Simulation summary

compound  space group  method  result
Pd5GeBi  No. 123  r2SCAN  stiffness coefficient c11 191 GPa; stiffness coefficient c12 142 GPa; stiffness coefficient c13 115 GPa; stiffness coefficient c33 194 GPa; stiffness coefficient c44 36.3 GPa; stiffness coefficient c66 63.8 GPa
CeIrGeH  P-6m2  r2SCAN  average Bader charge of Ce 1.61 e; average Bader charge of Ir -1.06 e; average Bader charge of Ge -0.31 e; average Bader charge of H -0.24 e
CsSc2Cl7  P21/m  r2SCAN+rVV10 shifted to the HSE06 gap  long-wavelength limit of the optical refractive index n_∞ 1.79; ion-clamped dielectric constant 3.19; RI at 589 nm 1.82; optical birefringence (λ → ∞) 0.071; birefringence (λ = 589 nm) 0.081; reciprocal dispersive power 31
CrBiNa2F8  No. 65  r2SCAN+U  formation energy -2.86 eV/atom
Cu2YF6  No. 12  r2SCAN  formation energy -2.79 eV/atom
CoBa4I2O12  No. 166  r2SCAN shifted to the HSE06 gap  ordinary-ray index of refraction at a wavelength of 589 nm 2.01; n (E ∥ c, λ = 589 nm) 1.97
orthorhombic La3TaO7 (100)/TiO2 (112) (I4_1/amd)  -  r2SCAN+rVV10  ideal work of separation (W_sep) 0.459 J m⁻²; shortest distance across the interface 2.67 Å; interfacial dipole shift -1.99 eV
RhCoTiSc  No. 99  r2SCAN  real part of the relative permittivity at 633 nm 6.4; Im(ε) at 633 nm 17